Calculated properties

Ba3MgNbO9Ta (No. 156) was studied in HSE06, where its calculated least direct gap equals 4.73 eV. Within r2SCAN+rVV10, Pd2Se3Ta (No. 11) is found to have a states at Fermi level with spin-orbit coupling of 0.42 per eV per atom. Within LDA, CrCu2GaO4 (No. 164) (spins parallel) is found to have a volume of 10.5 Å³ per atom. The (11-20) surface of LiSrP (P63/mmc) (10.9 Å film) was studied in HSE06, where its mean distance to the nearest neighbour equals 2.643 Å, its distance between the film's outermost nuclei equals 9.231 Å and its shortest distance between two atoms equals 2.319 Å. Within r2SCAN with HSE06 band edges, the oxygen self-interstitial (O(i)) in La2O2Se (No. 164) (remark: further charges may be stable) is found to have a transition level above valence band (0/-2) of 0.73 eV and a transition level below conduction band (0/-2) of 2.65 eV. Ta4AuC3 (P63/mmc) was studied in r2SCAN, where its interband ε2 (0.5 eV) equals 59, its interband ε2 (0.75 eV) equals 45, its interband ε2 (1 eV) equals 33, its interband ε2 (1.25 eV) equals 39, its interband ε2 (1.5 eV) equals 35 and its interband ε2 (2 eV) equals 22. RbAgSe4 (P212121) was studied in r2SCAN+rVV10, where its electron mass (along a) equals 0.42 m_e, its electron mass (along c) equals 1.5 m_e and its electron mass (along b) equals 2.0 m_e. Ga3S7 (No. 9) was studied in r2SCAN+rVV10, where its density equals 3.08 g/cm³, its energy above competing phases equals 22 meV/atom and its cohesive energy equals 3.65 eV/atom. Within r2SCAN, NiTe5 (Cmmm) (remark: doubtful) is found to have a density of states within about 0.2 eV of the Fermi level of 0.483 states/eV per atom. Within r2SCAN, La2Cu3Si (Fmmm) is found to have a reflectance (450 nm) of 41 %, a reflectance (550 nm) of 55 %, a reflectance (633 nm) of 62 % and a reflectance (650 nm) of 62 %. C12H15N7O2 (No. 11) was studied in r2SCAN+rVV10, where its electrons per atom (filled shells, N 2p) equals 3.4 and its band centre from the valence band top (filled shells, N 2p) equals -4.88 eV. BiCrO3 (P21/c) was studied in r2SCAN+SOC, where its orbital moments (spins along b, Cr) equals -0.035 μB. F7Fr3Np (No. 8) was studied in r2SCAN+U, where its mean Bader charge (Fr) equals 0.94 e, its mean Bader charge (Np) equals 2.81 e and its mean Bader charge (F) equals -0.80 e. DyAgCu4 (F-43m) (+2% biaxial strain in the (111) plane, other dimensions held) was studied in r2SCAN (remark: doubtful), where its density of states within about 0.2 eV of the Fermi level equals 1.334 states/eV per atom. Rb4S4V (No. 137) was studied in r2SCAN+rVV10, where its mean spins with what they induce (V) equals 1 μB. Cl4FSb (No. 87) was studied in optB86b-vdW, where its binding energy of chains equals 148 meV/Å and its free chain's energy above the lowest solid equals 166 meV/Å. CuGeMg (No. 129) was studied in r2SCAN, where its colour CIELAB (L*) equals 64, its colour CIELAB (a*) equals 31, its colour CIELAB (b*) equals -7 and its colour CIELAB (C*) equals 32. B19 PdTi (+2.4% biaxial strain in the (100) plane, other dimensions held) was studied in BEEF-vdW, where its density of states within about 0.2 eV of the Fermi level equals 1.386 states/eV per atom, its mean Fermi velocity equals 2.569 10⁵ m/s, its energy relative to the unstrained cell equals 16.14 meV/atom and its mean in-plane stress, positive in tension equals 6.758 GPa. Within r2SCAN, Cu2HgS3SiTe (No. 8) is found to have a mean Bader charge (Cu) of 0.48 e, a mean Bader charge (Hg) of 0.46 e, a mean Bader charge (Si) of 2.21 e, a mean Bader charge (Te) of -0.36 e and a mean Bader charge (S) of -1.09 e. CNiZr3 (No. 63) was studied in r2SCAN, where its field gradient Vzz (Ni) equals 4.72 ×10²¹ V/m², its field gradient's asymmetry (Ni) equals 0.81, its quadrupole coupling size (Ni) equals 18.5 MHz, its highest NQR line (Ni) equals 10.2 MHz, its field gradient Vzz (C) equals 0.56 ×10²¹ V/m² and its field gradient's asymmetry (C) equals 0.01. Ga3I8K (No. 12) was studied in r2SCAN+rVV10, where its field gradient Vzz (K) equals -1.16 ×10²¹ V/m², its field gradient's asymmetry (K) equals 0.86, its quadrupole coupling size (K) equals 1.70 MHz and its highest NQR line (K) equals 0.948 MHz. Pmc21 AlInN2(110) [wurtzite (10-10)] on Pmn21 AgCd2GaS4(110) was studied in r2SCAN+rVV10 with HSE06 band edges, where its valence offset (film less substrate) equals -0.320 eV and its conduction offset (film less substrate) equals -0.0309 eV. Within r2SCAN, Al3Co2Cu (No. 164) (remark: the magnetic order is undecided) is found to have a largest atomic moment of 1.05 μB, a magnetisation of 0.00 T, a size of the spin polarisation at Fermi level of 0.00 % and a lead of parallel spins over the best other order of -2 meV per magnetic atom. Ge3PdY3 (No. 12) was studied in r2SCAN, where its elastic constant (C11) equals 163 GPa, its elastic constant (C12) equals 67.5 GPa, its elastic constant (C13) equals 46.4 GPa, its elastic constant (C22) equals 168 GPa, its elastic constant (C23) equals 60.5 GPa and its elastic constant (C33) equals 162 GPa.